First-principles data

Q: What does r2SCAN+rVV10 give for melt-quenched amorphous hafnium lanthanum oxynitride (La/(Hf+La) = 0.43, N/(N+O) = 0.39) (remark: a learned potential made the glass; this method failed its lab check; its conductivities tend to be low)?
A: The Allen-Feldman thermal conductivity at 300 K is 0.736 W m⁻¹ K⁻¹ and the coefficient of thermal diffusivity at 300 K is 0.336 mm²/s.

Q: What does r2SCAN+rVV10 give for amorphous Hf79Ta21 oxide (remark: a learned potential made the glass; this method failed its lab check; its conductivities tend to be low)?
A: The Allen-Feldman thermal conductivity at 300 K is 0.787 W m⁻¹ K⁻¹ and the coefficient of thermal diffusivity at 300 K is 0.321 mm²/s.

Q: What does r2SCAN+rVV10 give for amorphous Si60La24Al16 oxynitride with 59% N (remark: a learned potential made the glass; this method failed its lab check; its conductivities tend to be low)?
A: The Allen-Feldman thermal conductivity at 300 K is 0.826 W m⁻¹ K⁻¹ and the coefficient of thermal diffusivity at 300 K is 0.404 mm²/s.

Q: What does r2SCAN+rVV10 give for melt-quenched amorphous Li–P–S (37.5 at.% Li, 12.5 at.% P and 50 at.% S) (remark: a learned potential made the glass; this method failed its lab check; its conductivities tend to be low)?
A: The Allen-Feldman thermal conductivity at 300 K is 0.414 W m⁻¹ K⁻¹ and the coefficient of thermal diffusivity at 300 K is 0.226 mm²/s.

Q: What does r2SCAN+rVV10 give for melt-quenched amorphous Si₃N₄–AlN (38.7 mol% Si₃N₄, 61.3 mol% AlN) (remark: a learned potential made the glass; this method failed its lab check; its conductivities tend to be low)?
A: The Allen-Feldman thermal conductivity at 300 K is 1.46 W m⁻¹ K⁻¹ and the coefficient of thermal diffusivity at 300 K is 0.670 mm²/s.

Q: What does r2SCAN+rVV10 give for melt-quenched amorphous Hf₀.₈₉Y₀.₁₁O₁.₉₄ (remark: a learned potential made the glass; this method failed its lab check; its conductivities tend to be low)?
A: The Allen-Feldman thermal conductivity at 300 K is 0.875 W m⁻¹ K⁻¹ and the coefficient of thermal diffusivity at 300 K is 0.339 mm²/s.

Task: estimate the r2SCAN+rVV10 result for amorphous La74Ti26 oxide (remark: a learned potential made the glass; this method failed its lab check; its conductivities tend to be low).
Answer: Allen-Feldman thermal conductivity at 300 K 0.757 W m⁻¹ K⁻¹ and coefficient of thermal diffusivity at 300 K 0.344 mm²/s